Within PBEsol, LiGa3As2Se2 [P-4m2] is found to have a unit cell volume (8 atoms) of 182.3 Å³. Within PBE, UOs$_2$Si$_2$ [I4/mmm] is found to have a cell volume V of 166.2 Å³, a number of formula units Z of 2 and a volume per atom of 16.62 Å³. RbBaBO$_3$ [C2/m] was studied in r2SCAN+D3(BJ), where its unit cell volume equals 391.3 Å³, its number of atoms in the cell equals 24 and its volume per atom equals 16.30 Å³. Within r2SCAN+U+rVV10, Mn$_2$GeO$_5$ [Pmmn] is found to have a cell volume V (Z = 2) of 190.2 Å³.